DFT results

Within r2SCAN+rVV10, the Pt(001)–YF3(010) interface is found to have an interfacial distance of 2.44 Å.